DFT results

La2PdSn8 in P4/mmm
functional: DFT (r2SCAN)
unscreened plasma energy of free electrons: 4.71 eV
least unscreened plasma energy over polarisations: 4.05 eV
lowest plasmon: 13.42 eV
plasmonic quality −ε1/ε2 at 633 nm: 0.73
sunlight absorbed by an opaque piece: 26 %
daylight through a 10 nm film: 19 %

SrTaBiO6 in P312
functional: DD-r²SCANH
calculated smallest direct gap: 3.981 eV

C3Si2Ti5 in R-3m
functional: DFT (r2SCAN)
permittivity at 633 nm (ε1): 3.7
permittivity at 633 nm (ε2): 19

Cl6CsPbY in P312
functional: r²SCAN+rVV10 shifted to the HSE06 gap
onset of direct absorption at 1 per μm: 5.64 eV
calculated onset above band gap: 0.08 eV
onset of direct absorption at 10 per μm: 5.69 eV
direct absorption at 589 nm: 0.00 per μm
efficiency of an ideal solar cell 0.5 μm thick by direct absorption: 0.0 %

MoRu2V in P4/mmm
functional: DFT (r2SCAN)
field gradient Vzz (V): 1.64 ×10²¹ V/m²
field gradient's asymmetry (V): 0.00
quadrupole coupling size (V): 2.07 MHz
highest NQR line (V): 0.443 MHz
field gradient Vzz (Mo): 1.11 ×10²¹ V/m²
field gradient's asymmetry (Mo): 0.00

m-O2Zr, Ru interstitial (Ru_i), growth conditions most conducive to defect formation
functional: r²SCAN with HSE06 band edges
remark: further charges may be stable
formation energy with Fermi level in mid gap: 3.65 eV

L21 AlMnRh2
functional: DFT (r2SCAN)
lowest optical phonon at the zone centre (negative if imaginary): 198.4 cm⁻¹

BiNb2Rh2Sb in P-4m2
functional: r²SCAN-L
density of states within about 0.4 eV of the Fermi level: 1.176 states/eV per atom
largest spin moment on one atom: 0.001 μB

Bi2Nb2O9Sr in Cmc2_1
functional: HSEsol
net moment: 0.00 μB/atom

Ba2BiLuO6 in R-3
functional: DFT (r2SCAN)
remark: without LO-TO splitting
top optical phonon: 687 cm-1

schreibersite (Fe2NiP)
functional: PET-OMat-S (machine-learned potential)
energy of formation: -0.39 eV/atom

PdScF6 in P-1, (010) surface, ending in F over 2 F, from the bulk band edges
functional: hybrid DFT (HSE06)
surface ionization energy: 9.98 eV

NiPPd in P-62m
functional: TPSS
density of states within about 0.4 eV of the Fermi level: 0.542 states/eV per atom

CuRhScZr in F-43m, under 3 GPa pressure
functional: hybrid DFT (HSE06)
calculated band gap: 0.00 eV

Ag2Cl8MnNa4 in C2/m
functional: r²SCAN+rVV10
energy of formation: -1.65 eV/atom

EuAuAs in P63/mmc
functional: DFT (r2SCAN)
states at the Fermi level: 0.14 per eV per atom

MnSeTe in P3m1, two-dimensional crystal, 2L
functional: rVV10
cleavage energy: 0.52 J/m2

C3Ga3W2Zr4 in C2/c
functional: DFT (r2SCAN)
resistivity times mean free path along worst axis: 51.6 ×10⁻¹⁶ Ω m²

YCoC2 in Cc
functional: DFT (r2SCAN)
field gradient Vzz (Y): -2.07 ×10²¹ V/m²
field gradient's asymmetry (Y): 0.65
field gradient Vzz (Co): -4.22 ×10²¹ V/m²
field gradient's asymmetry (Co): 0.98
quadrupole coupling size (Co): 42.8 MHz
highest NQR line (Co): 8.23 MHz

Al2CuSSe3 in P1
functional: DFT (r2SCAN)
elastic constant (C24): 1.7 GPa
elastic constant (C25): 0.7 GPa
elastic constant (C26): -1.6 GPa
elastic constant (C34): 1.6 GPa
elastic constant (C35): 1.9 GPa
elastic constant (C36): -0.8 GPa

Cs2O (0001)/Sr4As2O (101), lattice match 2
functional: r²SCAN+rVV10
work of separation: 0.489 J/m²
shortest distance across: 2.28 Å
interface dipole: -1.62 eV

Sr2FeCuO4 in C2/m, at 1.5 GPa
functional: hybrid DFT (HSE06)
longest distance from O to its first shell of neighbours: 1.868 Å
change in volume: -2.505 %

CoK6Se4 in P6_3mc, potassium 2p core state, reference: potassium, in space group 229
functional: DFT (r2SCAN)
binding energy from the valence band top: 293.04 eV
binding energy shift: -1.56 eV
initial state part of the shift: -2.39 eV
screening part of the shift: 0.83 eV

Al3GdPd2 in P6/mmm
functional: DFT (r2SCAN)
bulk modulus: 121 GPa